Calculated properties

With r²SCAN+SOC, we obtain for HfScIr2 (#131) a cell volume V (16 atoms) of 273.5 Å³.

With DFT (PBEsol), we obtain for CdZn2Sn (#216) a cell volume V (Z = 4) of 317.0 Å³ and a volume per atom of 19.81 Å³.

With DFT (PBE), we obtain for Zr6PdSb2 (#189) a cell volume V (Z = 1) of 198.6 Å³.

With r²SCAN+U+rVV10, we obtain for AgCuF5 (#12) a cell volume V of 396.5 Å³, a number of atoms in the cell of 28 and a volume per atom of 14.16 Å³.

With EAM (force field), we obtain for Pt4Cu3Al (#139) (remark: doubtful: it relaxed to a cell whose proportions differ from the given one's by over 8%) a cell volume V (16 atoms) of 214.2 Å³ and a volume per atom of 13.39 Å³.

Calculations on YMoB3 (#11) with DFT (r2SCAN) yield a cell volume V (Z = 2) of 115.1 Å³ and a volume per atom of 11.51 Å³.

With r²SCAN+rVV10, we obtain for NaHgCl3 (Pnma) a cell volume V of 503.8 Å³ and a number of formula units Z of 4.

With DFT (PBEsol), we obtain for TiWO5 (#107) a cell volume V of 243.0 Å³ and a number of formula units Z of 2.

With hybrid DFT (HSE06), we obtain for GaTaO4 (#65) a cell volume V (12 atoms) of 130.6 Å³ and a volume per atom of 10.89 Å³.

Calculations on BaSrGeO4 (#11) with DFT (r2SCAN) yield a cell volume V (Z = 2) of 237.9 Å³ and a volume per atom of 16.99 Å³.

With DFT (r2SCAN), we obtain for cubic perovskite AgTaO3 a cell volume V of 61.99 Å³ and a number of formula units Z of 1.

Calculations on fergusonite LaNbO4 (#15) with PET-OMAD-S (machine-learned potential) yield a cell volume V (Z = 4) of 335.1 Å³.

With hybrid DFT (HSE06), we obtain for Sr2OIBr (#46) a cell volume V of 614.5 Å³, a number of atoms in the cell of 20 and a volume per atom of 30.72 Å³.

Calculations on TiRhCu2Ni2 (#44) with DFT (r2SCAN) yield a cell volume V (Z = 2) of 145.5 Å³.

With DFT (r2SCAN), we obtain for TaOs2B (#63) a cell volume V (Z = 4) of 204.3 Å³.

Calculations on C2H12B2N2 (P21/c) with rVV10 yield a cell volume V of 260.3 Å³ and a number of formula units Z of 2.

With DFT (PBEsol), we obtain for La3Th4Sc4 (#139) a cell volume V of 633.2 Å³ and a number of atoms in the cell of 22.

With DFT (r2SCAN), we obtain for AgScO2 (#166) a cell volume V (hexagonal axes, Z = 3) of 150.2 Å³ and a volume per atom of 12.52 Å³.

With PET-MAD-S 1.6 (machine-learned potential), we obtain for Heusler LiAg2Sn (Fm-3m) a cell volume V of 289.4 Å³, a number of atoms in the cell of 16 and a volume per atom of 18.09 Å³.

With DFT (PBEsol), we obtain for half-Heusler YPtBi a cell volume V of 293.9 Å³ and a number of atoms in the cell of 12.

Calculations on Pb3MoO6 (#15) with r²SCAN+rVV10 yield a cell volume V of 1336 Å³ and a number of atoms in the cell of 80.

With HISS+SOC, we obtain for BaPdAgCd (#160) a cell volume V (hexagonal axes) of 330.7 Å³, a number of atoms in the cell of 12 and a volume per atom of 27.56 Å³.

With hybrid DFT (HSE06), we obtain for Ga2AlBAs4 (#111) a cell volume V (8 atoms) of 162.7 Å³ and a volume per atom of 20.34 Å³.

Calculations on K8Li8Cd3S11 (R3m) with r²SCAN+rVV10 yield a cell volume V (hexagonal axes, 90 atoms) of 2034 Å³.

Calculations on WAs (#186) with MACE-MPA-0 (machine-learned potential) yield a cell volume V (Z = 2) of 69.25 Å³ and a volume per atom of 17.31 Å³.

With DFT (PBE), we obtain for HfNb3C2Te4 (P-3m1) a cell volume V of 430.4 Å³ and a number of formula units Z of 2.

Calculations on ScMg2Si2 (P-1) with DFT (r2SCAN) yield a cell volume V (Z = 16) of 1642 Å³.

With DFT (r2SCAN), we obtain for K2MgHg7 (#127) a cell volume V of 558.2 Å³ and a number of formula units Z of 2.

Calculations on ordered Ta0.5Nb0.5Co2 (#187) with MACE-MPA-0 (machine-learned potential) yield a cell volume V (12 atoms) of 153.7 Å³.

With r²SCAN+D3, we obtain for Tl3PS4 (#62) a cell volume V (32 atoms) of 854.1 Å³.

With DFT (r2SCAN), we obtain for TaNb2W2Mo4 (#12) a cell volume V (Z = 2) of 294.7 Å³.

Calculations on C26H16Te2 (#13) with rVV10 yield a cell volume V (Z = 2) of 995.7 Å³ and a volume per atom of 11.31 Å³.